Computed values

crystal & symmetry & case & theory & remark & result \\
\hline
wolframite-type NbScO$_4$ & P2/c, No. 13 & substitutional W on the Nb site ($\mathrm{W_{Nb}}$) & HSE06 & - & (+/0) level relative to the valence band maximum 4.00 eV; donor ionization energy (+/0) 1.21 eV; (2−/3−) level relative to the valence band maximum 4.92 eV; (2−/3−) level's depth below the conduction band minimum 0.29 eV \\
GaAuS$_2$ & Cc, No. 9 & Ga antisite on the S site ($\mathrm{Ga_{S}}$), site 4a at 0.17 0.38 0.18 & DD-RSH-CAM & further charges may be stable & (2+/+) level relative to the valence band maximum 0.21 eV; (2+/+) level's depth below the conduction band minimum 2.39 eV; (+/0) level relative to the valence band maximum 1.07 eV; donor ionization energy (+/0) 1.54 eV; acceptor ionization energy (0/−) 1.22 eV; (0/−) level's depth below the conduction band minimum 1.38 eV \\
SrHBr & P4/nmm, No. 129 & conduction electrons & HSE06 with spin–orbit coupling & - & maximum power factor divided by relaxation time at 300 K with a Seebeck coefficient magnitude of at least 100 μV/K 3.2 ×10¹⁰ W/(m K² s); maximum power factor divided by relaxation time at 600 K with a Seebeck coefficient magnitude of at least 100 μV/K 11 ×10¹⁰ W/(m K² s); maximum power factor divided by relaxation time at 900 K with a Seebeck coefficient magnitude of at least 100 μV/K 37 ×10¹⁰ W/(m K² s) \\
TiMnAgS$_4$ & Imma, No. 74 & +3% biaxial strain in the (001) plane, other dimensions held & PBEsol+DMFT & - & largest paramagnetic-state d-shell local moment at long times 3.963 μ_B; max. d-shell μ$_{inst}$ 4.080 μ_B \\
Y4GeTe3 & R-3m & - & r2SCAN & - & K$_0$ 64 GPa \\
Hf4CuInN2 & P-6m2 & - & r2SCAN & - & R(450 nm) 50 %; R(550 nm) 47 %; R(633 nm) 54 %; R(650 nm) 55 % \\
amorphous Al38Mg32La21Si9 oxide & - & - & a learned potential & - & dens. 3.828 g/cc; atomic density 76.458 atoms/nm³; average cation coordination number 4.985 \\
HgZnSe2 & Cm & - & r2SCAN and r2SCAN+rVV10 & - & static dielectric constant κ 16 \\